1. orthorhombic Co3Ni2Pt3 intermetallic (space group Immm): r2SCAN meta-GGA calculated energy gap including spin-orbit interaction 0.00 eV
2. rhombohedral La8CSe4S3 (space group R-3m): r2SCAN+rVV10 formation energy per atom -2.11 eV atom⁻¹
3. orthorhombic TbCsSiS4 (space group P212121), T = 300 K: r2SCAN+rVV10 cutoff frequency for 50% of the phonon heat transport in 100 nm grains 43 1/cm, cutoff frequency for 90% of the phonon heat transport in 100 nm grains 148 1/cm
4. zinc-blende CdSe (space group F-43m): HSEsol net magnetization 0.00 μ_B/atom
5. ScCoPdSn (space group P4/nmm), double counting: fixed, bands: r2scan, kelvin: 600: r2SCAN+DMFT at 600 K with a fixed double counting magnetic-ion character at the poorer band edge in DMFT, set to 0 if gapless or if a wide band determines the gap 0.00 %
6. cubic CaZrZnGa intermetallic (space group F-43m): r2SCAN meta-GGA electrical resistivity at 300 K 72.4 μΩ-cm
7. La3YSe4 (space group Cmmm): r2SCAN+rVV10 V_zz(Y) 0.34 ×10²¹ V/m², asymmetry parameter η of the Y EFG tensor 0.38
8. cubic CaYPt4 intermetallic (space group F-43m): r2SCAN meta-GGA nearest-neighbour Pt–Pt distance 2.70 Å, shortest Ca–Pt distance 3.17 Å, shortest Y–Pt distance 3.17 Å
9. tetragonal yttrium iridium germanide YIrGe (space group P4/nmm): r2SCAN meta-GGA Y 4d orbital occupancy per atom 2.1, E_F-referenced center of mass of the occupied Y 4d partial DOS -2.44 eV, Ir 5d orbital occupancy per atom 8.0, E_F-referenced center of mass of the occupied Ir 5d partial DOS -3.21 eV, Ge 4s orbital occupancy per atom 1.4, E_F-referenced center of mass of the occupied Ge 4s partial DOS -9.43 eV
10. Al2O3 (space group C2/m), Ga migration by the interstitial mechanism, θ-phase, charge +1: r2SCAN meta-GGA [0 1 0] migration barrier 0.58 eV, upper bound on the migration barrier in the (0 0 1) plane 2.32 eV, upper bound to the energy barrier for migration in three dimensions 2.35 eV
11. A15 SnTa3, Hf substituting for Ta, 1 out of 24: HSE06 hybrid DFT density of electronic states g(E) within roughly 0.4 eV on either side of the Fermi level 0.778 states/eV per atom
12. C14H14FNO2 (space group P-1): r2SCAN+rVV10 electron effective mass m_n* (density of states) 6.8 m_0, effective density of states in the conduction band at 300 K 4.5e+20 cm⁻³, CB1–CB2 separation 0.01 eV, hole eff. mass 7.5 m_0, density-of-states mass m_d* for holes 6.0 m_0, N_V (300 K) 3.7e+20 cm⁻³